Computed values

r²SCAN predicts that AuGeBi (space group P3m1, trigonal) (remark: without LO-TO splitting) has a highest optical phonon frequency at Γ of 159 cm⁻¹.
GGA-PBEsol gives ordered Cd0.2Hg0.8Se0.8Te0.2 (space group Imm2, orthorhombic) a lowest ω_opt(Γ) (< 0 if imaginary) of 18.34 cm⁻¹.